triclinic Mo7Si15BPO48 (space group P1) by r2SCAN+U -> conventional cell volume 847.4 Å³, number of formula units Z 1, volume per atom 11.77 Å³
tetragonal Ti3FeRh2 (space group P4/mmm) by DFT-r2SCAN -> conventional cell volume (Z = 1) 84.52 Å³